Task: estimate the DD-r2SCANH with spin-orbit coupling result for Cd6TeSe5 (Pmm2).
Answer: calculated band gap 1.46 eV

Task: estimate the r2SCAN+rVV10 result for Nb2NiAl3 (R-3m).
Answer: calculated band gap 0.00 eV

Q: What does HSE06 hybrid DFT give for Magnéli phase V5O9 (P-1)?
A: The calculated band gap is 0.84 eV.
Measurements on it find a band gap of 0.2 eV.

Q: What does HSEsol give for TiW2N (P4/nmm)?
A: The calculated band gap is 0.00 eV.

Task: estimate the mTASK result for MgTlF3 (Pm-3m) (at 4 gigapascals).
Answer: calculated band gap 6.49 eV

Task: estimate the BEEF-vdW result for SnPd2SbBi2 (Cm).
Answer: calculated band gap 0.00 eV

Task: estimate the HSE06 hybrid DFT result for ordered Mg0.75Cd0.25Te0.25S0.75 (R3m).
Answer: calculated band gap 2.51 eV

Q: What does HSE06 hybrid DFT give for Cs2LiScCl6 (R-3m)?
A: The calculated band gap is 5.41 eV.

Task: estimate the HSE06 hybrid DFT result for MnNpCl5 (C2/c).
Answer: calculated band gap 3.58 eV

Task: estimate the HSE06 hybrid DFT result for HgH4Se (P-1).
Answer: calculated band gap 0.00 eV

Q: What does HSE06 hybrid DFT give for SbP4O12 (P-1)?
A: The calculated band gap is 3.59 eV.

Q: What does HSE06 hybrid DFT give for Mg25Al2O28 (C2/m)?
A: The calculated band gap is 5.86 eV.

Q: What does GW (G0W0@HSE06) give for TiNBr (R-3m) (+0.75% biaxial strain in the (0001) plane)?
A: The calculated band gap is 1.83 eV.

Q: What does TASK give for a (010) slab of ordered Cs0.5Rb0.5InO (Cm) (7.1-Å-thick slab) (remark: doubtful: the cells may differ in a second way, such as a distortion that only some of them made, so their differences needn't come from the stated change)?
A: The calculated band gap is 2.14 eV.

Task: estimate the HSE06 hybrid DFT result for Au7Pb (Fm-3m).
Answer: calculated band gap 0.00 eV

Q: What does PBEsol0 give for ordered AgGa0.5Al0.5S2 (I-4)?
A: The calculated band gap is 3.29 eV.

Task: estimate the r2SCAN meta-GGA result for HgSi4C4 (P3m1).
Answer: calculated band gap 0.12 eV

Q: What does r2SCAN meta-GGA give for LaCo2Ga9 (P6/mmm)?
A: The calculated band gap is 0.00 eV.

Task: estimate the HSE06 hybrid DFT result for CH6N2OS (P21/c).
Answer: calculated band gap 4.92 eV

Q: What does HSE06 hybrid DFT give for Ti2TaMoNb2C6 (C2) (-1.5% biaxial strain in (001), no Poisson relaxation)?
A: The calculated band gap is 0.00 eV.

Task: estimate the HSE06 hybrid DFT result for Ag2CuAl (C2/m).
Answer: calculated band gap 0.00 eV

Q: What does HSE06 hybrid DFT give for In2B3N5 (I-4m2) (at 2 gigapascals)?
A: The calculated band gap is 1.80 eV.

Q: What does SCAN+rVV10 give for RuCo2Ni2 (R-3m) (biaxially strained by +0.8% in the (0001) plane)?
A: The calculated band gap is 0.00 eV.

Q: What does LAK give for ZrNi2Sn (Fm-3m)?
A: The calculated band gap is 0.00 eV.
Experimentally, ZrNi2Sn (Fm-3m) has a band gap of 0 eV (Heusler, a metal, no gap).

Task: estimate the HSE06@PBE result for ordered Mg0.75Cd0.25F2 (Cmmm) (biaxially strained by +1.5% in the (100) plane).
Answer: calculated band gap 6.95 eV

Task: estimate the r2SCAN meta-GGA result for CaPbZn2F8 (I-4).
Answer: calculated band gap 5.42 eV

Task: estimate the r2SCAN meta-GGA result for ordered Mg0.75Zn0.25Se (R-3m) (at 5 gigapascals).
Answer: calculated band gap 1.46 eV

Q: What does HSE06 hybrid DFT give for BeThN2 (R-3m)?
A: The calculated band gap is 3.35 eV.

Task: estimate the HSE06 hybrid DFT result for ordered Cs1.5Rb0.5CdBr4 (P-3m1).
Answer: calculated band gap 4.68 eV

Task: estimate the HSE06 hybrid DFT result for ordered K0.5Na0.5GaTi2O6 (C2/c).
Answer: calculated band gap 4.87 eV

Task: estimate the r2SCAN meta-GGA result for VRh3Ge2 (Imma).
Answer: calculated band gap 0.00 eV

Q: What does DD-r2SCANH with spin-orbit coupling give for ordered Mg0.5Hg0.5Se (Pmn21)?
A: The calculated band gap is 1.56 eV.